Simulation summary

compound, symmetry, functional, remark, result
zinc tetracyanoborate (ZnB2C8N8), P-3m1, r²SCAN+rVV10, -, layer exfoliation energy 24.8 meV/Å²; per-atom exfoliation energy 63 meV atom⁻¹; monolayer ionization energy 10.07 eV; χ (monolayer) 4.36 eV
AlPoBr, P2_1/c, r²SCAN+rVV10, -, layer exfoliation energy 12.8 meV/Å²; per-atom exfoliation energy 64 meV atom⁻¹; monolayer ionization energy 6.20 eV; χ (monolayer) 3.17 eV
C12H10Br2FeN2O6, P2_1/c, r²SCAN+rVV10, -, layer exfoliation energy 17.3 meV/Å²; per-atom exfoliation energy 18 meV atom⁻¹; monolayer ionization energy 3.92 eV; χ (monolayer) 2.99 eV
CaZnPbAs2, P-3m1, rev-vdW-DF2, -, layer exfoliation energy 22.4 meV/Å²; monolayer ionization potential 3.77 eV; isolated-layer net areal moment density m/A 0 μB per nm²; theoretical smallest direct bandgap minus fundamental bandgap of an isolated layer 0.00 eV; theoretical bulk-to-monolayer band-gap widening 0.68 eV
Bi2Pt3Te4, P-3m1, r²SCAN+D4, -, layer exfoliation energy 28.6 meV/Å²; exfoliation energy without dispersion correction 9.6 meV/Å²
C12H8N4O14Pr2, C2/c, r²SCAN+rVV10, 4f levels left out, layer exfoliation energy 40.7 meV/Å²; per-atom exfoliation energy 46 meV atom⁻¹; interlayer binding energy without relaxation of the isolated layer 54.0 meV/Å²; monolayer ionization energy 6.49 eV
LaBiOSe2, P4/nmm, r²SCAN+rVV10, -, layer exfoliation energy 34.5 meV/Å²; per-atom exfoliation energy 59 meV atom⁻¹; monolayer ionization energy 5.33 eV; χ (monolayer) 4.37 eV
tungsten difluoride dioxide (WO2F2), Pmc2_1, r²SCAN+rVV10, "The exfoliation energy lies outside the usual range, so it may be wrong", layer exfoliation energy 3.5 meV/Å²; per-atom exfoliation energy 10 meV atom⁻¹; exfoliation energy E_exf referenced to a more stable stacking sequence 24.1 meV/Å²